First-principles data

chalcopyrite zinc silicon diarsenide [I4̄2d, No. 122], Ge replacing Zn, 1 in every 10 substituted
functional: MACE-MPA-0 (machine-learned potential)
substitution energy: 0.96 eV

Ir₂RhGa₄ [I4/mmm, No. 139], Ag replacing Rh, 1 in every 4 substituted
functional: PET-OMat-S (machine-learned potential)
substitution energy: 1.75 eV

TiAg4 [C2/m], Sc substituting for Ti, 1 in 6
functional: optB88-vdW
remark: doubtful: it includes the strain energy of another functional's geometry
substitution energy: -1.45 eV

Hf₂Sn₂S₅Se₃ [Pm, No. 6], Sb replacing S (site 2 of 5), 1 in every 10 substituted
functional: r²SCAN+rVV10
remark: doubtful: it includes the strain energy of another functional's geometry
substitution energy: 3.38 eV

La₂Cu₂O₅ [Pbam, No. 55], Nb replacing La, 1 in every 8 substituted
functional: PET-MAD-S 1.6 (machine-learned potential)
substitution energy: 2.64 eV

CsYIn₂Br₆ [R3, No. 146], I replacing Br (site 1 of 2), 1 in every 18 substituted
functional: LDA
remark: doubtful: it includes the strain energy of another functional's geometry
substitution energy: 0.48 eV

AuInSn [P4₂/mmc, No. 131], Al replacing Sn, 1 in every 8 substituted
functional: PET-OMat-S (machine-learned potential)
substitution energy: -0.13 eV

Rh2Al5 [P63/mmc], Ti substituting for Rh (12-fold site), 1 in 8
functional: r²SCAN+SOC
substitution energy: 2.95 eV

Ti₃Se₄ [P6₃/m, No. 176], Rh replacing Ti, 1 in every 12 substituted
functional: PBEsol
substitution energy: 2.60 eV

LiScI4 [C2/m], Te substituting for I (next to 1 Li and 2 Sc), 1 in 24
functional: r²SCAN+D3(BJ)-ATM
substitution energy: 1.93 eV

Ba₂MgZn₃Ga₄ [C222, No. 21], Co replacing Zn (5-fold site), 1 in every 9 substituted
functional: r2SCAN
substitution energy: 1.09 eV

MoNiAl₁₀ [R3̄, No. 148], Mn replacing Ni, 1 in every 4 substituted
functional: r²SCAN+rVV10
substitution energy: -0.35 eV